We ran r²SCAN+rVV10 on FeCoB2 [No. 31] and found that its net magnetic moment per formula unit is 1.20 μB.

We ran r2SCAN on zircon-type CeSiO4 and found that its net magnetic moment per formula unit is 0.00 μB.

We ran BEEF-vdW on NbRhCoGa [No. 216] and found that its net magnetic moment per formula unit is 1.98 μB.

When Li2NiCuH6 [No. 225] is calculated with r2SCAN, the net magnetic moment per formula unit is 0.00 μB.

When CsEuI3 [No. 194] is calculated with PBE+U (remark: another spin order may be lower), the net magnetic moment per formula unit is 7.0 μB.

When Hg2ZnTe2S [No. 36] is calculated with r²SCAN+rVV10, the net magnetic moment per formula unit is 0.00 μB.

When V2OTe2 [I4/mmm] is calculated with r²SCAN+rVV10, the net magnetic moment per formula unit is 0.00 μB.

We ran PBEsol on HfVO4 [No. 14] and found that its net magnetic moment per formula unit is 1.00 μB.

When Fe2Co2Ni5Au3 [Cm] is calculated with HSE06 (remark: another spin order may be lower), the net magnetic moment per formula unit is 15.30 μB.

When GdFe2Si2 [No. 139] is calculated with LDA+U, the net magnetic moment per formula unit is 7.09 μB.

When FeAl2 [No. 69] is calculated with r2SCAN (remark: doubtful), the net magnetic moment per formula unit is 0.00 μB.

We ran r2SCAN on CoPd3 [No. 65] (remark: another spin order may be lower) and found that its net magnetic moment per formula unit is 3.11 μB.